{"compound": "MnCrVO6", "space_group": "P-421m, No. 113", "system": "double counting: following, bands: r2scan, kelvin: 600, wavelength: 633", "method": "r2SCAN+DMFT at 600 K with no U on the anions, paramagnetic, at long wavelengths", "long-wavelength index of refraction from dynamical mean-field theory": 3.03}
{"compound": "LaCrTeO6", "space_group": "P-31c", "method": "r2SCAN+DMFT at 600 K with no U on the anions, paramagnetic, at long wavelengths", "long-wavelength index of refraction from dynamical mean-field theory": 2.078}